orthorhombic VNbS5 (Pnma)
functional: r²SCAN
volume of the conventional unit cell (Z = 4): 857.5 Å³

Al4TiSnO10 (Amm2)
functional: r2SCAN+D3(BJ)-ATM
volume of the unit cell (32 atoms): 335.4 Å³

hcp Zn (P63/mmc)
functional: HSE
unit cell volume (2 atoms): 30.62 Å³

tetragonal Ga3NAs2 (I-4m2)
functional: r²SCAN
volume of the conventional unit cell: 220.9 Å³
number of atoms in the cell: 12
volume per atom: 18.41 Å³

tetragonal SnHg2SiP4 (I-4)
functional: r2SCAN+SOC
cell volume: 369.1 Å³
number of formula units Z: 2

Zr7MnCo12CuSn7 (F-43m)
functional: GGA-PBEsol
unit cell volume (Z = 4): 1763 Å³

orthorhombic CdCuCsS2 (Cmme)
functional: r2SCAN+rVV10
unit cell volume: 525.5 Å³
number of formula units Z: 4

rhombohedral Ga2CaP2O7 (R32)
functional: OFR2
unit cell volume (hexagonal axes): 526.4 Å³
number of atoms in the cell: 36

orthorhombic Bi3Zr4Y4Sb (Amm2)
functional: PET-OMat-S (machine-learned potential)
unit cell volume (24 atoms): 632.6 Å³

trigonal AgLi3B2 (P3m1)
functional: r²SCAN
unit cell volume (Z = 1): 79.68 Å³

tetragonal BeSeO4 (I-4)
functional: GGA-PBEsol
conventional cell volume: 157.1 Å³
number of atoms in the cell: 12

orthorhombic MoTa2Nb3 (Amm2)
functional: r2SCAN+D3(BJ)
volume of the unit cell (12 atoms): 207.3 Å³
volume per atom: 17.27 Å³

cubic Al2Ru (Fm-3m)
functional: r²SCAN
volume of the unit cell: 197.4 Å³
number of formula units Z: 4

tetragonal GaMnHf (I4mm)
functional: PET-OMat-S (machine-learned potential)
volume of the conventional unit cell (Z = 2): 93.21 Å³

tetragonal Au2TaMg (P4/mmm)
functional: OFR2
conventional cell volume (4 atoms): 68.12 Å³

orthorhombic GaInNa2H4 (Amm2)
functional: HSE
cell volume V: 264.5 Å³
number of formula units Z: 2
volume per atom: 16.53 Å³